{"formula": "Ba₆Mo₃O₁₁", "sg": "Immm", "xc": "r2SCAN+U", "formation energy [eV/atom]": -2.63}
{"formula": "ZnBe2N2", "sg": "R-3m", "xc": "HSE06", "formation energy [eV/atom]": -0.61}
{"formula": "HgI2-type zinc chloride", "xc": "r²SCAN", "formation energy [eV/atom]": -1.38, "measured": "ZnCl2 (phase not stated): formation enthalpy -415.05 kJ/mol (298.15 K)"}
{"formula": "Pt₉Si", "sg": "Cmmm", "xc": "r²SCAN", "formation energy [eV/atom]": -0.17}
{"formula": "Ba₂CeMoO₆", "sg": "I4/m", "xc": "r2SCAN+U", "formation energy [eV/atom]": -3.06}
{"formula": "TlMgVO₄", "sg": "Pnma", "xc": "r2SCAN+rVV10", "formation energy [eV/atom]": -2.31}
{"formula": "MoTaC₂", "sg": "P-3m1", "xc": "PET-OMat-S (machine-learned potential)", "formation energy [eV/atom]": -0.13}
{"formula": "ScCuGe", "sg": "R3m", "xc": "r²SCAN", "formation energy [eV/atom]": -0.67}
{"formula": "In2Bi", "sg": "P63/mmc", "xc": "r2SCAN+rVV10", "formation energy [eV/atom]": 0.02}
{"formula": "LuRh₂As₂", "sg": "I4/mmm", "xc": "r²SCAN", "formation energy [eV/atom]": -0.79}
{"formula": "La₂TeS₂", "sg": "Pnma", "xc": "r²SCAN", "formation energy [eV/atom]": -2.29}
{"formula": "LaZnIn", "sg": "P6₃/mmc", "xc": "r²SCAN", "formation energy [eV/atom]": -0.56}
{"formula": "Zr₃Ti₂Sb₃Se", "sg": "P6₃/mcm", "xc": "r²SCAN", "formation energy [eV/atom]": -0.83}
{"formula": "barium diuranate", "sg": "I4/mmm", "xc": "r2SCAN+rVV10", "formation energy [eV/atom]": -3.27, "measured": "BaU2O7 (I41/amd): formation enthalpy -3237.2 kJ/mol (298.15 K, solution calorimetry)"}
{"formula": "TlIn₃S₅", "sg": "C2/m", "xc": "r2SCAN+rVV10", "formation energy [eV/atom]": -0.75}
{"formula": "Ti₂Ta₂CuGe", "sg": "F222", "xc": "r²SCAN", "formation energy [eV/atom]": -0.29}
{"formula": "Be₂Al₇C", "sg": "P-3m1", "xc": "r²SCAN", "formation energy [eV/atom]": 0.04}
{"formula": "In2TeSe2", "sg": "Cc", "xc": "r2SCAN+rVV10", "formation energy [eV/atom]": -0.57}
{"formula": "BaMg₂(AsO₄)₂", "sg": "R-3", "xc": "r²SCAN", "formation energy [eV/atom]": -2.35}
{"formula": "AgP4Br", "sg": "P-1", "xc": "r²SCAN", "formation energy [eV/atom]": -0.15}
{"formula": "Sn5OSe4", "sg": "I4/mmm", "xc": "SevenNet-l3i5 (machine-learned potential)", "formation energy [eV/atom]": -0.44}
{"formula": "PbHfF₆", "sg": "Fm-3m", "xc": "r²SCAN", "formation energy [eV/atom]": -3.48}
{"formula": "LaY₂ScO₆", "sg": "P-1", "xc": "PBE", "formation energy [eV/atom]": -3.51}
{"formula": "La2Co15Al2", "sg": "R-3m", "xc": "r²SCAN", "formation energy [eV/atom]": -0.06}
{"formula": "Sr₄SnS₅", "sg": "I4/m", "xc": "r2SCAN+rVV10", "formation energy [eV/atom]": -2.07}
{"formula": "BeMn₂O₄", "sg": "Pnma", "xc": "r2SCAN+U", "formation energy [eV/atom]": -2.28}
{"formula": "Ti₂V₂O₉", "sg": "R-3m", "xc": "r²SCAN", "formation energy [eV/atom]": -2.83}
{"formula": "NbSBr", "sg": "Imm2", "xc": "r2SCAN+rVV10", "formation energy [eV/atom]": -1.26}
{"formula": "TiTaNb₂", "sg": "P4mm", "xc": "PET-OMat-S (machine-learned potential)", "formation energy [eV/atom]": 0.05}
{"formula": "CuRu₃", "sg": "P-6m2", "xc": "MACE-MPA-0 (machine-learned potential)", "formation energy [eV/atom]": 0.15}
{"formula": "TlAlO₂", "sg": "I-42d", "xc": "r²SCAN", "formation energy [eV/atom]": -2.31}
{"formula": "Ge₂₃Si₄", "sg": "Fd-3m", "xc": "r2SCAN+rVV10", "formation energy [eV/atom]": 0.01}